Formula & Symmetry & Theory & Remark & Magnetization M [Bohr magnetons per atom] \\
\hline
Cl2 P1 Sc2 & No. 166 & vdW-DF3-opt2 & - & 0.00 \\
Fe5 O10 Pb2 & No. 12 & r2SCAN meta-GGA & the magnetic order is undecided & 0.28 \\
Hf1 K1 S2 & No. 166 & r²SCAN+rVV10 & - & 0.00 \\
Lu5Ni2Bi & I4/mcm & r2SCAN meta-GGA & - & 0.00 \\
As4 Co4 Cs1 Li1 & No. 123 & r2SCAN meta-GGA & - & 0.00 \\
F3 Pb1 & No. 148 & DFT (PBEsol) & - & 0.00 \\
beta-gallium(III) selenide & No. 9 & r²SCAN+rVV10 & - & 0.00 \\
Cu6Hg3As4S12 & R3 & HSE06 hybrid DFT & - & 0.00 \\
CaGa4O7 & C2/c & r²SCAN+rVV10 & - & 0.00 \\
N1 Pt1 Sr1 & No. 131 & r2SCAN meta-GGA & - & 0.00 \\
Ge1 Ru4 Si1 & No. 187 & DFT (PBE) & - & 0.27 \\
Cu2 Li1 O2 & No. 12 & r2SCAN meta-GGA & - & 0.00 \\
I4 Li3 Na1 & No. 29 & r2SCAN meta-GGA & - & 0.00 \\
Be1 Sc3 Si5 & No. 189 & r2SCAN meta-GGA & - & 0.00 \\
Ba2 Cl6 Ra1 & No. 174 & r²SCAN0 & - & 0.00 \\
sodium lanthanum oxide & No. 141 & HSE06 hybrid DFT & - & 0.00 \\
Mg2 O4 Pt1 & No. 65 & r2SCAN meta-GGA & - & 0.00 \\
Rb1 Se2 Tl1 & No. 140 & r2SCAN meta-GGA & - & 0.00 \\
Mg4 O5 V1 & No. 71 & r2SCAN meta-GGA & - & 0.00 \\
sodium hexafluorozirconate & No. 225 & HSE06 hybrid DFT & - & 0.00 \\
As1 Bi3 Mn4 & No. 187 & r2SCAN meta-GGA & the magnetic order is undecided & 0.00 \\
Cu1 Nb1 S5 Sn1 & No. 11 & r²SCAN+rVV10 & - & 0.00 \\
Pb2(BO3)Br & P321 & HSE06 hybrid DFT & - & 0.00 \\
Al10 Co2 Ir7 & No. 166 & r2SCAN meta-GGA & - & 0.00 \\
TlHg2InTe4 & I-42m & r²SCAN+rVV10 & - & 0.00 \\
Al1 P1 Pt2 & No. 31 & r2SCAN meta-GGA & - & 0.00 \\
As2 Ba1 O6 & No. 98 & r2SCAN meta-GGA & - & 0.00 \\
Cd1 F6 Li2 Zn1 & No. 148 & r2SCAN meta-GGA & - & 0.00 \\
MoP & I41md & r2SCAN meta-GGA & - & 0.00 \\
B1 Hf1 Ni1 & No. 216 & DFT (PBE) & - & 0.00 \\
Ga1 La3 Mg1 S7 & No. 173 & HSE06 hybrid DFT & - & 0.00 \\
Cu3Al & I4/mmm & r2SCAN meta-GGA & - & 0.00 \\